DFT results

Nb2PSe2 (P63/mmc) was studied in r2SCAN+rVV10, harmonic, at constant volume, where its molar heat capacity at constant volume at 298 K (harmonic, r²SCAN) equals 113.5 J/(mol K). Within r2SCAN meta-GGA, tetragonal Mg2B25 (P-4n2, no. 118) is found to have a S_vib(50 K) of 3 J/(mol K), a S_vib(100 K) of 16 J/(mol K), a S_vib(200 K) of 81 J/(mol K), a S_vib(298 K) of 178 J/(mol K), a S_vib(600 K) of 486 J/(mol K) and a S_vib(1000 K) of 783 J/(mol K).